rhombohedral Sc2CBr2 (R-3m); optB86b-vdW; E_exf per unit area: 20.1 meV/Å^2
orthorhombic indium oxyhydroxide (Pmn2_1); r²SCAN; calculated density: 6.12 g/cm³; ΔE vs. competing phases: -3 meV per atom; atomization energy per atom: 4.18 eV/atom; vs measured: density 6.25 g/cm³ (X-ray density)